{"compound": "1T-TiTe₂", "space_group": "P3̄m1", "method": "rev-vdW-DF2", "total spin moment [μB/formula unit]": 0.00}
{"compound": "Ba₄AlSi₃", "space_group": "Pmm2", "method": "revTPSS", "magnetic moment per formula unit [μB]": 0.00}
{"compound": "Hf₃Mn₂Fe", "space_group": "P4/mmm", "method": "DFT-r2SCAN", "magnetic moment [μB/formula unit]": 0.00}
{"compound": "pseudo-hollandite TlCr₅Se₈", "method": "BLYP", "remark": "in its own antiferromagnetic order", "M_tot [μB per formula unit]": 0.00}
{"compound": "In₂CrO₃", "space_group": "Pnma", "method": "DFT-r2SCAN", "remark": "another spin order may be lower", "total magnetic moment [μB/formula unit]": 2.99}
{"compound": "Li₃NiCoMnO₆", "space_group": "C2", "method": "optB86b-vdW", "net moment [μB/formula unit]": 1.00}
{"compound": "Cr₂CCl₂", "space_group": "P3̄m1", "method": "r2SCAN+rVV10", "net moment [μB/formula unit]": 0.00}
{"compound": "TiMn₂O₆", "space_group": "P3̄1m", "method": "DD-RSH-CAM", "remark": "not the ground state", "magnetic moment [μB per formula unit]": 6.00}
{"compound": "BaAu₂F₈", "space_group": "P1̄", "method": "DFT-r2SCAN", "total magnetic moment per formula unit [μ_B]": 0.00}
{"compound": "Ca₅Al₉", "space_group": "R3̄m", "method": "r2SCAN+rVV10", "net moment [μB/formula unit]": 0.00}
{"compound": "Fe₅Si", "space_group": "P4/mmm", "method": "LDA (VWN)", "net moment per formula unit [μB]": 10.50}
{"compound": "Na2Li2SrBi2", "space_group": "R-3m", "method": "HSE06+D3", "total spin moment per formula unit [μB]": 0.00}
{"compound": "CaTi₂O₅", "space_group": "Pmmn", "method": "DFT-r2SCAN", "net magnetic moment [μB/formula unit]": 0.00}
{"compound": "Sr₂Mn₄SnSi₃", "space_group": "Amm2", "method": "DFT-HSE06", "remark": "another spin order may be lower", "magnetic moment [μB per formula unit]": 14.92}
{"compound": "Mn₃FeCoGe₃", "space_group": "P6₃22", "method": "MS-B86bl", "remark": "another spin order may be lower", "magnetic moment [μB per formula unit]": 12.05}
{"compound": "Al₄As₃P", "space_group": "P4̄3m", "method": "r2SCAN+rVV10", "M_tot [μB per formula unit]": 0.00}
{"compound": "MnPd₂Pt₂Zn₃", "space_group": "Pmmm", "method": "DFT (LDA)", "remark": "another spin order may be lower", "total spin moment [μB/formula unit]": 4.50}
{"compound": "Mn₂FeNi₃", "space_group": "Pmmm", "method": "DFT-PBE", "remark": "another spin order may be lower", "total spin moment [μB per formula unit]": 6.50}
{"compound": "CsNiRu₂As₃", "space_group": "Immm", "method": "r2SCAN+rVV10", "magnetic moment per formula unit [μB]": 0.00}
{"compound": "Ti₃W₁₀C₁₃", "space_group": "P6̄", "method": "DFT-r2SCAN", "remark": "the magnetic order is undecided", "net magnetic moment [μB per formula unit]": 0.00}
{"compound": "Ag₈InGa₇Te₈S₈", "space_group": "P1", "method": "HSEsol", "magnetic moment per formula unit [μB]": 0.00}
{"compound": "Mg₁₅Sn", "space_group": "P6̄m2", "method": "DFT-r2SCAN", "magnetic moment [μB/formula unit]": 0.00}
{"compound": "CsNa₂Cu₂Cl₆", "space_group": "P1̄", "method": "r2SCAN+rVV10", "total magnetic moment [μB/formula unit]": 1.00}
{"compound": "Ba₁₄Mn₁₅GeO₃₅", "space_group": "F23", "method": "r2SCAN+U", "remark": "the magnetic order is undecided", "magnetic moment [μB/formula unit]": 13.0}